Calculated properties

At the DFT-r2SCAN level, AlCaGa (#129) shows a colour CIELAB (L*) of 81, a colour CIELAB (a*) of -1, a colour CIELAB (b*) of -3 and a colour CIELAB (C*) of 3.
At the DFT-PBEsol level, BiCa2CdSb (#36) shows a volume of 29 Å³ per atom.
At the r2SCAN+rVV10 level, C12H8MnN2O4 (C2/c) shows a mean field temperature of 13 K, a Curie Weiss temperature of -12 K, a magnon bandwidth of 1.3 meV, a fastest magnon speed of 0.86 km/s and a slowest magnon speed of 0.05 km/s.
At the DFT-r2SCAN level, Cr2Ir3Rh3 (#6) shows a sizes of spin moments (with spin-orbit coupling, Cr) of 2.32 μB.
According to DFT-r2SCAN, AuInS2 (#166) has a density of 6.543 g/cm³, a mean distance to the nearest neighbour of 2.368 Å, a lattice constant a of 3.884 Å, a lattice constant c of 21.90 Å and a mean distance from the In site to its 6 nearest neighbours of 2.628 Å.
According to DFT-r2SCAN, AuCu2Se4Sn (#121) has an elastic constant (C11) of 79.4 GPa, an elastic constant (C12) of 59.4 GPa, an elastic constant (C13) of 58.7 GPa, an elastic constant (C33) of 83.3 GPa, an elastic constant (C44) of 23.4 GPa and an elastic constant (C66) of 28.2 GPa.
According to DFT-r2SCAN, the (110) facet of Bi4Na2O7 (#15) has a surface energy of 0.2 J/m².
At the DFT-r2SCAN level, Y5Si3 (I4/mcm) shows a nearest neighbours (Y–Si) of 2.96 Å.
At the DFT-r2SCAN level, Cd3In2GaBi3S3 (Cm) (on the lattice of Cd3In2GaSb3S3) shows a density of states within about 0.4 eV of the Fermi level of 0.061 states/eV per atom.
According to PET-OMAD-S (machine-learned potential), LiAgGa2Sn2Se8 (Imm2) has a shear modulus (Hill average) of 16.87 GPa, a Young's modulus (Hill average) of 45.83 GPa, a Poisson's ratio (Hill average) of 0.358, a longitudinal speed of sound in a polycrystal of 3.675 km/s, a transverse speed of sound in a polycrystal of 1.727 km/s and an elastic Debye temperature of 201.9 K.
According to DFT-r2SCAN, O6PbRaTe (#149) has a distance to the next valence band of 0.00 eV.
At the DFT-HSE06 level, GeS4Sn2 (#8) shows a calculated band gap of 0.9 eV.
According to r2SCAN+D3(BJ), AsCl2F (#8) (at 4.5 gigapascals) has a lowest optical phonon at the zone centre (negative if imaginary) of 91.73 cm⁻¹.
At the DFT-r2SCAN level, LaO12Y7 (#24) shows a bulk over shear modulus of 2.34, a longitudinal sound speed of 6.61 km/s, a transverse sound speed of 3.45 km/s, a mean sound speed of 3.86 km/s, a Debye temperature of 462 K and a minimum lattice thermal conductivity of 1.2 W/(m K).
At the PBEsol+DMFT at 600 K with a fixed double counting level, Ir2NiSe4 (#12) shows a magnetic ions' share of the states at the poorer edge of the gap by DMFT, taken as 0 if there is no gap or a wide band sets it of 0.00 %.
According to BEEF-vdW, AlGaO6W (#163) has a bulk modulus of 177 GPa.
At the DFT-HSE06 level, the (11-20) facet of BiC2GeTi4 (#187) (thickness t = 4.7 Å) shows a calculated band gap of 0.0 eV.
At the r2SCAN+rVV10 level, Fm-3m Cu(110) on Cmce Ta3I7(001) shows a shortest distance across of 2.52 Å and an interface dipole of -0.32 eV.
According to r2SCAN+rVV10, Sn14As5Te9Se72 glass (remark: a learned potential made the glass; this method failed its lab check; its conductivities tend to be low) has a Allen-Feldman thermal conductivity at 300 K of 0.134 W/(m K) and a thermal diffusivity at 300 K of 0.107 mm²/s.
At the r2SCAN+rVV10 level, the (10-3) facet of C9H4MnN2O4 (#14) (outermost layer O (out of C3ONH), subsurface H (out of COH2), C (out of MnC2ON), CH (out of C2OH), CO (out of C2OH), MnCON (out of MnC2ON), COH (out of COH2), C3ONH, 2 C, C3NH (out of C3ONH) and COH2) shows an outer atoms move out from slab middle (O) of -0.08 Å.
At the r2SCAN+U level, O4TiW (#10) shows a volume of 11 Å³ per atom.
At the r2SCAN, at 300 K with vibrations level, double perovskite La2NaO6Ta shows a volume at 300 K with vibrations by r2SCAN of 14.06 Å³ per atom.
At the DFT-PBEsol level, NbCu5 (F-43m) shows a density of states within about 0.2 eV of the Fermi level of 0.488 states/eV per atom, a shear modulus (Hill average) of 78.18 GPa, a Young's modulus (Hill average) of 204.9 GPa, an elastic constant C11 of 260.7 GPa, an elastic constant C12 of 140.0 GPa and an elastic constant C44 of 92.99 GPa.
At the DD-RSH-CAM level, a Sr-for-Ag substitution (Sr_Ag) in Ag5CsTe3 (#136) (at (x, y, z) = (0.18, 0.82, 0), Wyckoff 4g) shows a transition level above valence band (+1/0) of 0.67 eV and a transition level below conduction band (+1/0) of 0.01 eV.